Sr3Ga2P4 (C2/c), P vacancy, site 8f at 0.16 0.08 0.58
functional: r2SCAN with HSE06 band edges
remark: further charges may be stable
emission width at 300 K (hole capture at charge 0): 0.34 eV

cubic perovskite SnBaO₃, V_Sn center
functional: r2SCAN with HSE06 band edges
emission width at 300 K (hole capture at charge 0): 0.49 eV

MgHgZn2Se4 (I-42m), Mn on Mg's site
functional: r2SCAN+rVV10 with HSE06 band edges
emission width at 300 K (electron capture at charge +1): 0.25 eV

pseudocubic Si₃P₄ (P4̄3m, No. 215), Nb_Si center
functional: r2SCAN with HSE06 band edges
emission width at 300 K (electron capture at charge +1): 0.36 eV

ordered Sb₂Se₁.₅S₁.₅ (Pmc2₁, No. 26), Sn_Sb center, site 2b at 0.5 0.42 0.94
functional: r2SCAN+rVV10 with HSE06 band edges
remark: further charges may be stable
emission width at 300 K (electron capture at charge 0): 0.30 eV

rocksaline MoMgN₂, V_Mo center
functional: r2SCAN with HSE06 band edges
remark: further charges may be stable
emission width at 300 K (electron capture at charge -1): 0.25 eV

Si₂CN₄ (Aea2, No. 41), Ta_C center
functional: DD-RSH-CAM
remark: further charges may be stable
emission width at 300 K (hole capture at charge 0): 1.08 eV

CuY₃GeSe₇ (P6₃, No. 173), V_Ge center
functional: r2SCAN with HSE06 band edges
remark: further charges may be stable
emission width at 300 K (electron capture at charge +1): 0.36 eV